Computed values

Calculations on La6AlTe2 (space group P-62m) with r²SCAN+rVV10 yield a ρ of 6.40 g/cm³.
With HSE06+SOC, we obtain for holes in In2Te2Se (space group Cc) a max. power factor/τ (T = 300 K) of 5.8 ×10¹⁰ W/(m K² s), a max. power factor/τ (T = 600 K) of 17 ×10¹⁰ W/(m K² s) and a max. power factor/τ (T = 900 K) of 28 ×10¹⁰ W/(m K² s).
Calculations on La3AsTe2 (space group P-3m1) with r²SCAN+rVV10 yield a shear elastic modulus of 33.4 GPa, an E-modulus of 85.4 GPa, a Poisson ratio (ν) of 0.28, a ρ of 6.41 g/cm³, a bulk modulus −V(∂P/∂V) of 63.9 GPa and a universal anisotropy index A^U of 2.4.
Calculations on Li4ZnTeO6 (space group C2) with r2SCAN yield a ΔE(VB1–VB2) of 0.06 eV.
With r²SCAN and r²SCAN+rVV10, we obtain for As2S5 (space group Fdd2) (remark: signs depend on the cell's orientation) an ionic part of the EO coefficient r51 of -3.33 pm/V, an ionic part of the EO coefficient r13 of -3.35 pm/V, an ionic part of the EO coefficient r33 of -2.32 pm/V, an ionic part of the EO coefficient r42 of 0.31 pm/V and an ionic part of the EO coefficient r23 of 0.13 pm/V.
Calculations on Sn3S4Te2 (space group P3m1) (-1% biaxial strain in the (0001) plane) with LDA yield a mean density of states in a window of roughly ±0.2 eV centred on E_F of 0.281 states/eV per atom.
With r2SCAN, we obtain for the Y3Ga5 (1 1 0) surface (space group Pnma) (terminated by half a layer of Ga over Y, Y, YGa, Ga, Ga, 2 Ga, Ga, Ga, YGa, Y, Y, 2 Ga and Y) a shift of the outer Ga atoms toward the vacuum, relative to the slab midplane of -0.02 Å.
Calculations on Na2Y2B2TeO10 (space group P21/c) with r²SCAN+SOC yield a band gap E_g including spin-orbit coupling (r2SCAN) of 3.91 eV.
With r2SCAN, we obtain for HfPtZn (space group P-62m) a highest zero-field quadrupole resonance frequency of the Hf nuclei of 129 MHz, a V_zz at the Zn nucleus of 1.58 ×10²¹ V/m² and an asymmetry parameter of the electric field gradient at Zn of 0.12.
With r²SCAN+D3(BJ), we obtain for the ordered Hf0.8Ti0.2N (1 1 0) surface (space group I4/m) (14.9 Å film) a mean density of states in a window of roughly ±0.2 eV centred on E_F of 0.405 states/eV per atom.
Calculations on LaHI2 (space group R3m) with r²SCAN+rVV10 yield a conduction-band effective mass of 2.00 mₑ.
With r²SCAN+U, we obtain for Ba2BiCu4O8 (space group Cmmm) an average net Bader charge per Ba atom of 1.58 e, an average net Bader charge per Bi atom of 1.94 e, an average net Bader charge per Cu atom of 1.11 e and an average net Bader charge per O atom of -1.19 e.
Calculations on Cd2SnPbGe2P2As2 (space group P1) with rVV10 yield a mean density of states in a window of roughly ±0.2 eV centred on E_F of 0.118 states/eV per atom.
Calculations on Bi2Se2Te (space group I4/mmm) with PBEsol yield a lowest optical-branch frequency at the BZ center (negative for an imaginary mode) of -58.95 1/cm.
With r2SCAN, we obtain for a Bi atom occupying a Ti site in TiO2 glass (mean over sites, Fermi level at the valence band's top, against rhombohedral Bi and ω-Ti) (remark: the same calculation in HSE06 failed its lab check; a learned potential made the glass) a formation energy for q = +1 of 6.39 eV, a formation energy for q = 0 of 7.85 eV, a formation energy for q = -1 of 8.70 eV and a formation energy for q = -2 of 11.63 eV.
With r2SCAN, we obtain for Ta2W3Mo2 (space group C2/m) a plasma energy of 6.57 eV, a Fermi-surface rms average of v_F of 7.97 ×10⁵ m/s, a resistivity–mean free path product (ρλ) of 9.52 ×10⁻¹⁶ Ω m², a lowest plasma frequency ω_p of 6.51 eV, a maximum plasma frequency of 6.65 eV and a product of bulk resistivity and mean free path (ρ_0λ) along the optimal axis of 9.01 ×10⁻¹⁶ Ω m².
Calculations on Si5O(PO4)6 (space group R-3) with r2SCAN yield a Fröhlich α (electrons) of 1.91, a polaron binding energy E_pol (electron) of 207 meV, an electron polaron effective mass of 0.79 mₑ, a hole Fröhlich parameter α_h of 6.01 and a mean longitudinal optical phonon energy of 106 meV.
With LDA, we obtain for an As atom occupying a Se lattice site (next to 4 In) in CaMnIn4Se8 (space group R3m) (1 in 16) (remark: doubtful: it includes the strain energy of another functional's geometry) an energy of substitution of 0.95 eV.
With r²SCAN+rVV10, we obtain for Ag3InF6 (space group P42/mcm) a volume per atom of 14.0 Å³/atom.
Calculations on Os2PO5 (space group I41/amd) (-2% uniaxial strain along [001]) with r2SCAN yield a volume per atom of 11.6 Å³/atom.
With r2SCAN, we obtain for amorphous Ti64Ta24P12 (remark: a learned potential made the glass) a mass density of 7.682 g/cm³, a mean coordination of 12.197, a bond length averaged over all bonds of 2.882 Å and a formation energy of -0.232 eV/atom.
Calculations on C7H11NO4 (space group P21) with r²SCAN+rVV10 yield a shear elastic modulus of 10.5 GPa, an E-modulus of 26.7 GPa, a Poisson ratio (ν) of 0.28, a ρ of 1.62 g/cm³, a bulk modulus −V(∂P/∂V) of 18.1 GPa and a universal anisotropy index A^U of 2.0.
Calculations on MgIn6Cl8 (space group R-3) with r²SCAN+rVV10 yield a volume per atom of 28.5 Å³/atom.
Calculations on ordered CaTe0.5S0.5 (space group P63/mmc) with r²SCAN+rVV10 yield a volume per atom of 27.2 Å³/atom.